First-principles data

NpS (Fm-3m) by PBEsol+D4 => unit cell volume (8 atoms) 154.2 Å³
TaMo4 (I4/m, No. 87) by r2SCAN => unit cell volume (10 atoms) 160.4 Å³
Li2BaCdSb2 (C2/m, No. 12) by MS0 (remark: doubtful: it relaxed to a cell whose proportions differ from the given one's by over 8%) => unit cell volume 314.6 Å³, number of formula units Z 2
Cu2SnBi (P-6m2, No. 187) by r2SCAN => unit cell volume (4 atoms) 80.32 Å³
LiCoSi2O6 (R3, No. 146) by SOGGA => unit cell volume (hexagonal axes, Z = 3) 236.3 Å³
Mg2V2O7 (P-1, No. 2) by MACE-MPA-0 (machine-learned potential) => unit cell volume 281.9 Å³, number of atoms in the cell 22
Au2CuSn3 (P6_3/mmc, No. 194) by PBEsol => unit cell volume (Z = 2) 252.6 Å³, volume per atom 21.05 Å³
Dy2SiTe (Pm, No. 6) by PBEsol => unit cell volume 415.7 Å³, number of atoms in the cell 16, volume per atom 25.98 Å³
La4CoBi2 (Cmmm, No. 65) by r2SCAN => unit cell volume (14 atoms) 432.8 Å³, volume per atom 30.92 Å³
GeRuTeO7 (P2_1/c, No. 14) by r2SCAN+rVV10 => unit cell volume (Z = 4) 412.4 Å³
NbRe2Si (Fm-3m) by r2SCAN => unit cell volume 235.4 Å³, number of atoms in the cell 16
K2Ag2Zn15 (R-3m) by r2SCAN => unit cell volume (hexagonal axes, 57 atoms) 967.3 Å³, volume per atom 16.97 Å³